With r²SCAN, we obtain for trigonal Zn₁₂Au₇Ca₂ [P-3] a field gradient Vzz (Ca) of -1.53 ×10²¹ V/m², a field gradient's asymmetry (Ca) of 0.00, a quadrupole coupling size (Ca) of 1.51 MHz and a highest NQR line (Ca) of 0.323 MHz.